DFT results

BaOs2Ge2 (I4/mmm) by r2SCAN+rVV10 → volume of the unit cell (10 atoms) 205.5 Å³, volume per atom 20.55 Å³
monoclinic Th₄GeAsSe₂ (P2/m) by r2SCAN+rVV10 → cell volume V 214.5 Å³, number of atoms in the cell 8, volume per atom 26.81 Å³
orthorhombic ZrIrSi₂ (Pmn2₁) by PET-OMat-S (machine-learned potential) → unit-cell volume (8 atoms) 124.2 Å³
CuAgO (Cmme) by GGA-PBE → volume of the conventional unit cell (12 atoms) 190.1 Å³, volume per atom 15.84 Å³
In3Al4As3Sb4 (R3m) by PET-OMAD-S (machine-learned potential) → conventional cell volume (hexagonal axes) 1203 Å³, number of atoms in the cell 42
orthorhombic Y₂SSe₂ (Immm) by WC → unit cell volume 267.7 Å³, number of atoms in the cell 10, volume per atom 26.77 Å³
rhombohedral Zr₂Ti₂C₃N (R-3m) by GGA-PBEsol → volume of the unit cell (hexagonal axes) 268.0 Å³, number of atoms in the cell 24
trigonal Ba₂SrIn₂ (P-3m1) by r2SCAN+D4 → cell volume (5 atoms) 212.2 Å³, volume per atom 42.44 Å³
RuCo4In3 (P4/mmm) by PET-OMat-S (machine-learned potential) → unit cell volume 117.6 Å³, number of formula units Z 1
cubic barium fluoride by GGA-PBEsol → unit-cell volume (12 atoms) 230.4 Å³
Cd3SnS2Se2 (Cmmm) by PET-MAD-S 1.6 (machine-learned potential) → unit-cell volume (16 atoms) 361.9 Å³, volume per atom 22.62 Å³
zinc-blende CdS (F-43m) by PBE+D3(BJ) → unit cell volume 199.5 Å³, number of atoms in the cell 8, volume per atom 24.93 Å³